With r²SCAN shifted to the HSE06 gap, we obtain for Li2SrSbH (Cmcm) a computed absorption threshold measured from the band-gap energy of 0.39 eV, an absorption threshold for vertical transitions at α = 10 μm⁻¹ of 2.54 eV, a coefficient of direct absorption for 589 nm light of 1.8 per μm and a photovoltaic efficiency limit of a 0.5 μm film from direct optical transitions of 17.5 %.
Calculations on Pd3Pt4Zn2 (C2/m) with DFT-r2SCAN yield a computed electronic band gap of 0.00 eV.